Calculated properties

CaHgSn<sub>6</sub> (Fm-3m, No. 225) by r²SCAN -> net moment 0.00 μB per atom
SbBO<sub>3</sub> (P2<sub>1</sub>3, No. 198) by GGA-PBE -> net moment 0.00 μB per atom
K2CoCl6 (Fm-3m) by GGA-PBE -> net moment 0.11 μB per atom
Y<sub>3</sub>Ta<sub>5</sub>C<sub>7</sub> (R3m, No. 160) by GGA-PBE -> net moment 0.00 μB per atom
RbMnO<sub>2</sub> (P2<sub>1</sub>/c, No. 14) by r2SCAN+U+rVV10 (remark: the magnetic order is undecided) -> net moment 1.00 μB per atom
ordered Mg<sub>0.5</sub>Cd<sub>0.5</sub>S (F-43m, No. 216) by r²SCAN -> net moment 0.00 μB per atom
RaBaBi (I4/mmm, No. 139) by r2SCAN+rVV10 -> net moment 0.00 μB per atom
La<sub>2</sub>NiO<sub>4</sub> (I4/mmm, No. 139) by r2SCAN+U -> net moment 0.00 μB per atom